F₆MnTi [#2], -3% (010) biaxial strain | HSE12s | largest spin moment on one atom: 4.450 μB